1. CaZnOS (space group P63mc), -1.5% uniaxial strain along [11-20]: DFT-PBEsol minimum optical phonon frequency ω<sub>min</sub> at the Γ point (imaginary modes negative) 67.67 1/cm, average high-frequency dielectric constant 4.936, direction-averaged n(0) 2.222
2. orthorhombic InIr<sub>2</sub>Y<sub>2</sub> (space group Immm), (100) biaxial strain, ε = +1.5%: DFT-HSE06 minimum optical phonon frequency ω<sub>min</sub> at the Γ point (imaginary modes negative) 78.43 1/cm
3. triclinic BeMgCsBr<sub>5</sub> (space group P1), using the CsMgBeCl<sub>5</sub> cell parameters: DFT-HSE06 minimum optical phonon frequency ω<sub>min</sub> at the Γ point (imaginary modes negative) 38.19 1/cm
4. monoclinic Ga<sub>3</sub>P<sub>2</sub>Sb (space group Cm), using the Ga<sub>3</sub>As<sub>2</sub>Sb cell parameters: CHGNet 0.3.0 (machine-learned potential) minimum optical phonon frequency ω<sub>min</sub> at the Γ point (imaginary modes negative) 42.49 1/cm